Simulation summary

Formula, Space group, lab value, Method, Molar heat capacity at constant volume at 50 K [J/(mol K)], Molar heat capacity at constant volume at 100 K [J/(mol K)], Molar heat capacity at constant volume at 200 K [J/(mol K)], Molar heat capacity at constant volume at 298 K [J/(mol K)], Molar heat capacity at constant volume at 600 K [J/(mol K)], Molar heat capacity at constant volume at 1000 K [J/(mol K)]
Al₂Ge₂O₇, "C2/c, monoclinic", -, r²SCAN, 20, 64, 136, 183, 242, 262
In₂Sn₃S₇, "P2₁/m, monoclinic", -, r²SCAN, 95, 186, 259, 280, 294, 298
Pb2Te3, C2/c, -, r2SCAN+rVV10, 88.0, 112.5, 121.5, 123.0, 124.5, 124.5
Fe₇Co, "Im-3m, cubic", -, r²SCAN, 22.4, 92.0, 160.0, 180.0, 194.4, 197.6
YAg₃S₃, "R-3, rhombohedral", -, r²SCAN, 77.7, 122.5, 156.1, 165.9, 172.2, 173.6
tetragonal BiOCl, P4/nmm, heat capacity = 74.04 J/(mol K) (298 K), r2SCAN+rVV10, 21.3, 41.4, 59.7, 66.6, 72.6, 74.1
ScFe4P2, P42/mnm, -, r²SCAN, 28.7, 83.3, 137.2, 155.4, 169.4, 172.9
germanium diselenide (GeSe2), "Ibam, orthorhombic", "GeSe2 (phase not stated): heat capacity = 71.7 J/(mol K) (298.15 K, adiabatic calorimetry)", r2SCAN+rVV10, 29.7, 48.9, 65.1, 70.2, 73.5, 74.4